forsterite (Mg2SiO4) (Pnma)
functional: r2SCAN
unit cell volume (Z = 4): 289.2 Å³
volume per atom: 10.33 Å³

BaRaTe6 (P-4)
functional: r2SCAN
unit cell volume: 297.3 Å³
number of atoms in the cell: 8

Ta2Ru4CoNi (P4/mmm)
functional: CHGNet 0.3.0 (machine-learned potential)
remark: doubtful: it relaxed to a cell whose proportions differ from the given one's by over 8%
unit cell volume (8 atoms): 113.3 Å³

Hf2TiNi (P4mm)
functional: PBEsol
unit cell volume: 68.36 Å³
number of formula units Z: 1

HfZrPd (P4/nmm)
functional: PBEsol
unit cell volume: 229.9 Å³
number of formula units Z: 4
volume per atom: 19.16 Å³

Au2Ag3Zn6 (C2/m)
functional: PBEsol
unit cell volume: 354.3 Å³
number of atoms in the cell: 22

La2CuZnSi2 (Amm2)
functional: BEEF-vdW
unit cell volume (12 atoms): 267.1 Å³
volume per atom: 22.26 Å³

WAl3 (C2/m)
functional: r2SCAN
unit cell volume: 478.7 Å³
number of formula units Z: 8

CdRhNiTl (F-43m)
functional: HISS
unit cell volume (Z = 4): 255.6 Å³

Ta2NiS5 (Cmcm)
functional: revTPSS
unit cell volume: 727.4 Å³
number of atoms in the cell: 32

zinc-blende BeS (F-43m)
functional: optPBE-vdW
unit cell volume: 117.2 Å³
number of atoms in the cell: 8

CsTaTe3 (P63/mmc)
functional: PBE
unit cell volume: 381.3 Å³
number of formula units Z: 2

Cd4Mg3ZnSe3Te5 (Pm)
functional: r2SCAN
unit cell volume: 497.9 Å³
number of formula units Z: 1

Au6BSn2 (Fm-3m)
functional: r²SCAN+rVV10
unit cell volume: 651.0 Å³
number of formula units Z: 4

RuAl2 (I4/mmm)
functional: PBEsol
unit cell volume: 82.42 Å³
number of atoms in the cell: 6
volume per atom: 13.74 Å³

Cd3Pb2Se4Te (R3m)
functional: HISS+SOC
unit cell volume (hexagonal axes): 1008 Å³
number of atoms in the cell: 30

MgSn4S3Se2 (Cm)
functional: PBE
unit cell volume: 505.6 Å³
number of atoms in the cell: 20
volume per atom: 25.28 Å³

TlRhCrO6 (P312)
functional: PBEsol
unit cell volume (9 atoms): 103.8 Å³

Ca3MnO4 (C2/m)
functional: rigid-ion Morse (force field)
unit cell volume (16 atoms): 207.9 Å³

CaIr2B2 (Fddd)
functional: r2SCAN
unit cell volume: 585.6 Å³
number of atoms in the cell: 40

ScNi2InN (P4/mmm)
functional: PET-OMat-S (machine-learned potential)
unit cell volume (Z = 1): 68.84 Å³

ScRh2Pt (P4/mmm)
functional: r2SCAN
unit cell volume (4 atoms): 60.33 Å³

double perovskite Ca2MnReO6 (P21/c)
functional: PBE+U
unit cell volume: 245.2 Å³
number of formula units Z: 2

ZrVO4 (Cmmm)
functional: r²SCAN+U
unit cell volume: 136.0 Å³
number of atoms in the cell: 12

BaZnOPo (P63mc)
functional: r²SCAN+rVV10
unit cell volume (8 atoms): 213.3 Å³

rucklidgeite (PbBi2Te4) (R-3m)
functional: vdW-DF-cx
unit cell volume (hexagonal axes, 21 atoms): 708.1 Å³

BaAl (I4/mmm)
functional: PET-OMAD-S (machine-learned potential)
unit cell volume (Z = 8): 522.8 Å³

SrAg2Si2 (I4/mmm)
functional: r2SCAN
unit cell volume: 202.1 Å³
number of atoms in the cell: 10

Ta2SnO6 (C2/c)
functional: HSE06
unit cell volume (Z = 4): 467.7 Å³

KAgMgS2 (P2/c)
functional: r²SCAN+rVV10
unit cell volume (Z = 2): 244.9 Å³

SnC (R3m)
functional: r²SCAN+rVV10
unit cell volume (hexagonal axes, Z = 21): 670.0 Å³
volume per atom: 15.95 Å³

CaC2 (I4/mmm)
functional: r²SCAN+D3
unit cell volume (Z = 2): 94.08 Å³